{"compound": "trigonal barium iron niobium oxide Ba3FeNb2O9", "space_group": "#164", "method": "LDA", "remark": "doubtful: it includes the strain energy of another functional's geometry", "E_f [eV per atom]": -3.1}
{"compound": "triclinic C13H15N3O2S", "space_group": "#2", "method": "r2SCAN+rVV10", "E_f [eV per atom]": -0.1}
{"compound": "celestine (SrSO4)", "space_group": "Pnma", "method": "r²SCAN", "E_f [eV per atom]": -2.4, "experimental value": "formation enthalpy -1453.1 kJ/mol (298 K)"}
{"compound": "rhombohedral MnPd4Al3 intermetallic", "space_group": "#166", "method": "r²SCAN", "E_f [eV per atom]": -0.8}
{"compound": "rhombohedral lithium uranium selenide Li6USe6", "space_group": "#166", "method": "r2SCAN+rVV10", "E_f [eV per atom]": -1.3}
{"compound": "trigonal GaGeSb", "space_group": "#164", "method": "r2SCAN+rVV10", "E_f [eV per atom]": -0.1}
{"compound": "rhombohedral cesium lutetium scandium telluride Cs2LuScTe4", "space_group": "#166", "method": "GGA-PBEsol", "E_f [eV per atom]": -1.3}
{"compound": "orthorhombic Pt3Ag5 intermetallic", "space_group": "#65", "method": "r2SCAN+rVV10", "remark": "doubtful: it includes the strain energy of another functional's geometry", "E_f [eV per atom]": 0.0}
{"compound": "Rh0.746Co0.254", "space_group": "#225", "system": "chemically disordered alloy", "method": "r²SCAN", "E_f [eV per atom]": 0.0}
{"compound": "cubic V2MoRu intermetallic", "space_group": "#225", "method": "r2SCAN+rVV10", "E_f [eV per atom]": -0.3}
{"compound": "tetragonal calcium rhodium phosphide CaRh4P2", "space_group": "#136", "method": "r²SCAN", "E_f [eV per atom]": -0.9}
{"compound": "orthorhombic zirconium niobium molybdenum germanide ZrNbMo2Ge2", "space_group": "#31", "method": "r2SCAN+D3(BJ)-ATM", "E_f [eV per atom]": -0.5}